First-principles data

tetragonal MgCu₂TiTe₄ (space group I-4) by DFT-LDA -> unit-cell volume 443.6 Å³, number of formula units Z 2, volume per atom 27.72 Å³
rhombohedral Pd₃Tl₂Se₂ (space group R-3m) by PET-OMAD-S (machine-learned potential) -> unit-cell volume (hexagonal axes, 21 atoms) 425.1 Å³
BeB2O4 (space group I-4) by GGA-PBE -> unit-cell volume 99.12 Å³, number of atoms in the cell 14, volume per atom 7.080 Å³
CsTl5O8 (space group C2/m) by r²SCAN -> unit-cell volume 464.0 Å³, number of atoms in the cell 28
trigonal AlWN₂ (space group P-3m1) by GGA-PBEsol -> unit-cell volume 36.65 Å³, number of formula units Z 1, volume per atom 9.162 Å³
hexagonal MgAg₂Zn₃ (space group P6/mmm) by r²SCAN+rVV10 -> unit-cell volume 101.2 Å³, number of formula units Z 1, volume per atom 16.86 Å³
monoclinic AgSnAs (space group C2) by GGA-PBEsol -> unit-cell volume 282.7 Å³, number of formula units Z 4, volume per atom 23.56 Å³
rhombohedral TlLaO₂ (space group R-3m) by r²SCAN+rVV10 -> unit-cell volume (hexagonal axes, Z = 3) 227.8 Å³, volume per atom 18.98 Å³
cubic Ru₃Sn₇ (space group Im-3m) by vdW-DF-cx -> unit-cell volume 820.4 Å³, number of atoms in the cell 40
monoclinic SnGe₇Se₈ (space group Cm) by r²SCAN+rVV10 -> unit-cell volume 773.2 Å³, number of atoms in the cell 32
rock-salt SrS by GGA-PBEsol -> unit-cell volume (8 atoms) 213.5 Å³
orthorhombic Zr₂Ti₃Ge₅O₁₅ (space group Pmm2) by r²SCAN -> unit-cell volume (25 atoms) 327.2 Å³